DFT-PBEsol run on Cs₂K₂GaI₅ [C2] finished: bulk modulus B = 11 GPa
DFT-r2SCAN run on Ba2IrNbO6 [Fm-3m] finished: bulk modulus B = 186 GPa
PET-MAD-S 1.6 (machine-learned potential) run on Cd2Hg6S5Te3 [P3m1] finished: bulk modulus B = 46 GPa
r2SCAN+rVV10 run on K₂Se₃ [Cmc2₁] finished: bulk modulus B = 20 GPa
DFT-r2SCAN run on CdWN₂ [P6₃/mmc] finished: bulk modulus B = 223 GPa
DFT-r2SCAN run on Zr3Co2Au [P4/mmm] finished: bulk modulus B = 136 GPa
DFT-r2SCAN run on SrLaNi₄Si₂ [P-6m2] finished: bulk modulus B = 96 GPa
DFT-r2SCAN run on ErV₂Ga₄ [I4/mmm] finished: bulk modulus B = 104 GPa
DFT-r2SCAN run on Li₁₆Cu₅Al₁₁ [P-4m2] finished: bulk modulus B = 55 GPa
DFT-PBEsol run on Cr₅Sn [P-3m1] finished: bulk modulus B = 182 GPa
DFT-r2SCAN run on Lu₂ZrN₃ [I4/mmm] finished: bulk modulus B = 212 GPa
DFT-r2SCAN run on NaHF₂ [R-3m] finished: bulk modulus B = 38 GPa
PET-OMat-S (machine-learned potential) run on AcRuCoO6 [P-31m] finished: bulk modulus B = 106 GPa
PET-OMat-S (machine-learned potential) run on SrCa₂LaRh [P4/mmm] finished: bulk modulus B = 28 GPa
DFT-PBEsol run on In₃Al₃PN₅ [P3m1] finished: bulk modulus B = 134 GPa
DFT-r2SCAN run on Y₆Zn₂S₃ [C2/m] finished: bulk modulus B = 67 GPa